First-principles data

formula & space group & system & functional & remark & result \\
\hline
Hf2TaCo2 & Immm, #71 & - & r2SCAN meta-GGA & - & bulk modulus 175 GPa \\
Ag5InF8 & I-4 & - & SevenNet-0 (machine-learned potential) & - & elastic constant C44 3.35 GPa; Poisson's ratio (Hill average) 0.443 \\
CaCePa2O8 & I-4m2, #119 & - & r2SCAN meta-GGA & - & bulk modulus 196 GPa \\
Cu6SnWSe8 & F-43m, #216 & Vac_W & HSE06 hybrid DFT & - & transition level above valence band (0/-1) 0.44 eV; transition level below conduction band (0/-1) 0.62 eV \\
CuScSe2 & P3m1 & - & DFT (PBEsol) & - & volume 20.3 Å³ per atom \\
CeCd2 & P6/mmm, #191 & - & r2SCAN meta-GGA & - & formation energy -0.36 eV per atom \\
pyrochlore Pt2In2O7 & - & - & r2SCAN+U & - & calculated least direct gap 2.74 eV \\
Ga2Al3B3As8 & P-6m2 & - & rVV10 & - & calculated band gap 0.00 eV \\
ZnAlAsS & R3m, #160 & - & r2SCAN meta-GGA & without LO-TO splitting & highest zone-center phonon 409 cm⁻¹ \\
Na6Zn3(AsO4)4 & I-43d, #220 & - & r2SCAN meta-GGA & - & volume 15.1 Å³ per atom \\
Co(0001) in contact with PbF2(111) & - & - & r2SCAN+rVV10 & this method failed a lab check: a work of adhesion's change between two substrates & work of separation 0.780 J/m²; work of adhesion (at most twice the metal's surface energy) 0.780 J/m²; contact angle 134 degrees \\
Ge2Sb2S5 & P-3m1, #164 & (01-13) face, terminated by S over Ge2Sb2S & r2SCAN+rVV10 & - & work function 4.46 eV \\